At the r2SCAN+rVV10+SOC level, the (100) facet of orthorhombic In5Ir2Ba (Immm, orthorhombic) (10.9 Å film) shows a density of electronic states g(E) within roughly 0.2 eV on either side of the Fermi level of 0.548 states/eV per atom. At the v2-sregTM level, Cr3Rh4 (I4/mmm) (+3% biaxial strain in the (001) plane, other dimensions held) shows a density of electronic states g(E) within roughly 0.2 eV on either side of the Fermi level of 1.120 states/eV per atom. According to HISS, NiAs-type NbS (+2% uniaxial strain along [1-100], other dimensions held) has a density of electronic states g(E) within roughly 0.2 eV on either side of the Fermi level of 0.487 states/eV per atom, an avg. Fermi velocity vF of 7.426 10⁵ m/s, an E_strain of 5.557 meV per atom and a tension-positive uniaxial stress of 5.856 GPa. At the optPBE-vdW level, the (001) facet of tetragonal NbBa2O4 (I4/mmm, tetragonal) (13.2 Å film) shows a density of electronic states g(E) within roughly 0.2 eV on either side of the Fermi level of 0.452 states/eV per atom. At the r2SCAN level, V2TaSn (Cmcm) shows a density of electronic states g(E) within roughly 0.2 eV on either side of the Fermi level of 0.770 states/eV per atom. According to AM05, YZr2N3 (I4/mmm) has a density of electronic states g(E) within roughly 0.2 eV on either side of the Fermi level of 0.268 states/eV per atom. According to HISS+SOC, HfNi4Cd (F-43m) has a density of electronic states g(E) within roughly 0.2 eV on either side of the Fermi level of 0.458 states/eV per atom. At the WC level, tetragonal Pd5Pt2Fe2Mn (P4mm, tetragonal) shows a density of electronic states g(E) within roughly 0.2 eV on either side of the Fermi level of 1.004 states/eV per atom, a spin polarization ratio near the Fermi energy of -25.35 % and a largest atomic spin magnetic moment of 3.653 μ_B. At the mBEEF level, tetragonal Al2NiPt (I-4m2, tetragonal) shows a density of electronic states g(E) within roughly 0.2 eV on either side of the Fermi level of 0.223 states/eV per atom, an avg. Fermi velocity vF of 8.159 10⁵ m/s and a structural energy difference relative to the Fm-3m form of 67.87 meV per atom. At the PBEsol level, tetragonal In2AgMnTe4 (I-42m, tetragonal) (+1.5% biaxial strain in the (001) plane) shows a density of electronic states g(E) within roughly 0.2 eV on either side of the Fermi level of 0.355 states/eV per atom, a spin polarization ratio near the Fermi energy of -72.99 %, a largest atomic spin magnetic moment of 3.950 μ_B, an E_strain of 1.310 meV per atom and an avg. in-plane stress (+ = tension) of 0.419 GPa. According to rSCAN, cubic Sn4ZrY (F-43m, cubic) has a density of electronic states g(E) within roughly 0.2 eV on either side of the Fermi level of 1.027 states/eV per atom. At the LDA level, trigonal Cu2MgCaP2 (P-3m1, trigonal) shows a density of electronic states g(E) within roughly 0.2 eV on either side of the Fermi level of 0.086 states/eV per atom. According to LDA, IrCo7 (Fm-3m) has a density of electronic states g(E) within roughly 0.2 eV on either side of the Fermi level of 1.538 states/eV per atom, a spin polarization ratio near the Fermi energy of -37.85 % and a largest atomic spin magnetic moment of 1.815 μ_B. According to PBEsol, tetragonal W2TiZrSi2 (P4mm, tetragonal) has a density of electronic states g(E) within roughly 0.2 eV on either side of the Fermi level of 0.631 states/eV per atom. At the WC level, cubic V4TaZr (F-43m, cubic) shows a density of electronic states g(E) within roughly 0.2 eV on either side of the Fermi level of 1.733 states/eV per atom. At the LDA level, rhombohedral GaNiMgSr (R3m, rhombohedral) shows a density of electronic states g(E) within roughly 0.2 eV on either side of the Fermi level of 0.572 states/eV per atom and an avg. Fermi velocity vF of 4.911 10⁵ m/s.